Calculated properties

tetragonal HfZr2C3 [I4/mmm]; PBEsol; V/N 12.6 Å³/atom
monoclinic Be4Al5B11O28 [P2], neutral vacant aluminum site; r2SCAN; total magnetic moment difference (cell with one vacancy minus perfect cell) 3 μB
cubic barium fluoride; GW (G₀W₀@PBEsol); calculated band-gap energy 9.77 eV; vs experiment: band gap = 10.5 eV
rhombohedral Tm2SiI2 [R-3m]; rev-vdW-DF2; theoretical density 6.69 g/cc; signed distance to the hull of all other phases (positive above) -32 meV atom⁻¹; total DOS at the Fermi energy 0.11 per eV per atom
orthorhombic TiNiB [Cmcm]; r2SCAN; formation enthalpy -0.71 eV/atom
Ga3Sb2As [Cmc21]; r2SCAN+rVV10; electron effective mass 0.13 m_e
Ni6InSn [P-6m2], u: 5.0; PBEsol+Gutzwiller with U = 5 eV; m*/m_band (Gutzwiller approximation) 1.07; Sommerfeld coefficient γ per formula unit in the Gutzwiller approximation 7.8 mJ/(mol K²); √⟨m_z²⟩ on the most magnetic site (DFT+Gutzwiller) 0.94 μB
monoclinic SrBr2 (strontium bromide) [P2_1/c]; HSE06; calculated band-gap energy 5.70 eV